DFT results

When K7CaGd2B15O30 (R32) is calculated with r2SCAN, the effective density of states at the valence band edge at 300 K is 4.3e+20 cm⁻³, the energy separation to the next valence band of the same spin is 0.01 eV and the energy spacing ΔE between the α- and β-spin valence-band tops is 0.11 eV.
When C14H11N2NdO11 (P-1) is calculated with r²SCAN+rVV10 shifted to the HSE06 gap, the refractive index at 589 nm at 21° to the c axis is 1.57, the 589 nm refractive index along an indicatrix axis inclined at 22° to b is 1.94 and the refractive index at 589 nm in a direction 27° from the a axis is 2.04.
When C2H6P2S6 (P21/c) is calculated with r²SCAN+rVV10, the nearest-neighbour bond length d(C–H) is 1.09 Å, the nearest-neighbour bond length d(C–S) is 1.81 Å and the nearest-neighbour bond length d(P–S) is 1.94 Å.
When BeB2C2 (Pmmn) (temperature: 300) is calculated with Boltzmann equation in PET-MAD, on a structure that the potential relaxed and DFT didn't, the average lattice thermal conductivity at 300 K from the Boltzmann transport equation with a machine-learned potential is 139.24 W/m·K, the maximum directional lattice thermal conductivity κ_lat at T = 300 K (BTE with MLIP force constants) is 196.77 W/m·K, the κL along the lowest-κ direction at 300 K (MLIP, BTE) is 48.45 W/m·K, the κL,max/κL,min at 300 K (MLIP, BTE) is 4.06, the average isotopically pure lattice thermal conductivity at 300 K (BTE, machine-learning potential) is 148.20 W/m·K and the mean frequency-normalised phonon linewidth at 300 K from MLIP-based Boltzmann transport is 0.41 %.
We ran LDA on Zn6S2TeSe3 (P1) (remark: doubtful: it includes the strain energy of another functional's geometry) and found that its mixing enthalpy with respect to Cc Zn3SSe2 and Cc Zn3STe2 is 8.025 meV atom⁻¹.
We ran r2SCAN on NaInSnF6 (P312) (remark: without LO-TO splitting) and found that its highest-frequency Γ mode without LO–TO splitting is 544 cm^-1.
We ran r2SCAN on HgZn3STe3 (R3m) and found that its volume is 27.8 Å3/atom.
We ran r2SCAN on Sr2Ir4Ge3As (P-4m2) and found that its computed band gap with SOC is 0.00 eV.
We ran HISS on Ti6SnPb (Amm2) and found that its volume is 17.7 Å3/atom.
We ran SG4 on SrThI6 (R-3) and found that its volume is 46.1 Å3/atom.
We ran LDA on Ca3GeO (Imma) and found that its heat of formation is -1.73 eV atom⁻¹.
We ran r²SCAN+SOC on Na2BaTiO4 (I-42m) and found that its valence-band spin splitting is 0.00 meV and its spin splitting ΔCB is 0.00 meV.
When the (001) surface of MnTa2Se4 (C2/m) (ending in Se over Mn and Ta and, on the other side, ending in Se over Ta) is calculated with r2SCAN, the average surface formation energy is 0.96 J/m^2 and the mean tensile surface stress averaged over in-plane directions is 0.1 N/m.
We ran r2SCAN on MoRhB4 (Pmma) and found that its heat of formation is -0.29 eV atom⁻¹.
When Cs2HfBr5I (I4mm) (+1% uniaxial strain along [110]) is calculated with r2SCAN, the strain-induced change in total energy is 0.141 meV atom⁻¹ and the uniaxial stress (tension positive) is 0.119 GPa.
When CaAu5Al2 (Immm) is calculated with r2SCAN, the imaginary part of the interband dielectric function at 3 eV is 5.0 and the imaginary part of the interband dielectric function at 5 eV is 4.6.
When bismuth manganese oxynitrate (P312) is calculated with r²SCAN+U+rVV10 shifted to the HSE06 gap, the computed onset energy in excess of the band gap Eg is 0.26 eV, the direct absorption edge (α = 10 μm⁻¹) is 3.04 eV, the linear absorption coefficient (direct transitions, 589 nm) is 0.00 per μm and the ideal PCE at 0.5 μm absorber thickness (direct transitions only) is 9.7 %.
We ran r²SCAN+rVV10 on Pm-3m YAg(110) on P42/mnm MgSb2O6(001) (remark: this method failed a lab check: work of separation) and found that its interface separation energy is 4.92 J/m^2.
We ran r2SCAN on BaNb2O3(PO4)2 (R-3c) and found that its optical dielectric constant is 3.80, its ionic permittivity is 21.7, its n is 1.95, its optical anisotropy Δn is 0.093, its reflectance in the transparent region below the gap is 0.104 and its electronic polarisability is 25.5 Å³ per formula unit.
We ran r2SCAN on Zr (Ibam) and found that its PDOS(EF) of zirconium 4d orbitals per eV per atom of Zr is 0.92.
When In on the Ga site (In_Ga) in ordered AgIn0.5Ga0.5O2 (P-3m1) (assuming phase equilibrium with the bulk decomposition products) is calculated with r²SCAN with HSE06 band edges (remark: Its formation energy is below zero at every Fermi level, so either the crystal takes up this defect in bulk, or a competing phase that would limit it isn't listed), the defect formation enthalpy with the Fermi energy at midgap is -0.35 eV.
When Sc2MgZrRh4 (R-3m) is calculated with r2SCAN, the electronic DOS at the Fermi energy is 0.26 per eV per atom.
When Ba2GeP2 (P21/c) is calculated with HSE06, the computed bandgap is 0.94 eV.
We ran r2SCAN on CaSi2B2O8 (Pnma) and found that its crystallographic density Dx is 2.99 g/cm³, its energy above the convex hull of competing phases is -13 meV atom⁻¹ and its atomisation energy per atom is 6.57 eV atom⁻¹. As measured, it has a density of 3 g/cm³ (danburite, 298 K).
When HfNbSn (I4mm) is calculated with r2SCAN, the ρ(300 K) is 65.7 μΩ-cm.
When a sheet of SnPS3 (R-3) (layer count 2) is calculated with r²SCAN+rVV10, the cleavage energy Ecl is 0.24 J/m^2.
When Ga9NAs8 (P31m) (under biaxial strain of +2.4% in the (10-10) plane, other dimensions fixed) is calculated with r²SCAN+rVV10, the strain-induced change in total energy is 13.89 meV atom⁻¹ and the average in-plane normal stress (+ tensile, − compressive) is 4.239 GPa.
When CAs2O5 (P1) is calculated with r²SCAN and r²SCAN+rVV10 (remark: signs depend on the cell's orientation), the r22 is 7.62 pm/V, the r11 is -4.72 pm/V, the r62 is -3.42 pm/V, the r42 is -3.26 pm/V, the r23 is -2.87 pm/V and the r43 is 2.64 pm/V.
We ran r²SCAN+D3(BJ)-ATM on Au3NbSe3Te (R3m) and found that its min. optical phonon freq. at Γ (imag. as negative) is 28.84 cm^-1, its mean electronic dielectric constant ε∞ is 8.497 and its static refractive index n(0) averaged over directions is 2.915.
We ran r²SCAN+rVV10 on Bi6SnSe10 (R-3m) and found that its formation energy relative to the convex hull is 4 meV atom⁻¹, its atomisation energy per atom is 3.13 eV atom⁻¹, its crystallographic density Dx is 7.34 g/cm³ and its ΔEf with SOC is -0.349 eV atom⁻¹.
We ran HSE06+SOC on holes in CuAuSe4 (P21/m) and found that its S at carrier concentration 1e+19 cm⁻³ and T = 900 K is 333 μV/K, its S at carrier concentration 1e+20 cm⁻³ and T = 900 K is 224 μV/K and its S at carrier concentration 1e+21 cm⁻³ and T = 900 K is 98 μV/K.
We ran r²SCAN+rVV10 on BaGe7P12 (R-3) and found that its magnetic moment is 0.00 μ_B/atom.